* CsNa2Sb in Fm-3m: PBE magnetic moment 0.00 μB/atom
* KBaCo2O4 in I-4: r2SCAN+U magnetic moment 0.12 μB/atom
* CdNa2O4Si in Pmn2_1: r2SCAN magnetic moment 0.00 μB/atom
* Al4Ir3Mo in Im-3m: PBE magnetic moment 0.00 μB/atom
* PtScTi in Pnma: r2SCAN magnetic moment 0.00 μB/atom
* LiMnO2Rb in P-4m2: r2SCAN magnetic moment 0.00 μB/atom
* MoNa4O5 in I4: r2SCAN magnetic moment 0.00 μB/atom
* BiPd in P-43m: r2SCAN magnetic moment 0.00 μB/atom
* BaGeLi2S4 in I-42m: r2SCAN magnetic moment 0.00 μB/atom
* AlRbSiTe4 in C2/c: r2SCAN+rVV10 magnetic moment 0.00 μB/atom
* CaF6Mo in P2_1/c: r2SCAN+U (remark: the magnetic order is undecided) magnetic moment 0.25 μB/atom
* Ir4Os4Rh in I4/mmm: PBE magnetic moment 0.00 μB/atom
* O2Ra in I4/mmm: r2SCAN magnetic moment 0.00 μB/atom
* P2Ru2Sr in I4/mmm: PBEsol magnetic moment 0.00 μB/atom
* LaRhSn2 in Cmcm: r2SCAN+rVV10 magnetic moment 0.00 μB/atom
* AuBa5Sb3 in P6_3/mcm: r2SCAN magnetic moment 0.00 μB/atom
* pyrochlore sodium metaantimonate: r2SCAN magnetic moment 0.00 μB/atom
* Cu3Mg2Mn in R3m: r2SCAN magnetic moment 0.69 μB/atom
* Mo3Re in Fm-3m: r2SCAN magnetic moment 0.00 μB/atom
* Al3AuRu2 in P4/mmm: r2SCAN magnetic moment 0.00 μB/atom
* CCr2Ge2Mn2 in I4/mmm: r2SCAN+rVV10 magnetic moment 0.00 μB/atom
* BaFeO6RaW in I-4m2: r2SCAN magnetic moment 0.00 μB/atom
* KSc2Se6 in Immm: r2SCAN+rVV10 magnetic moment 0.00 μB/atom
* Ca3Cu2Pb2As4 in P-3m1: r2SCAN+rVV10 magnetic moment 0.00 μB/atom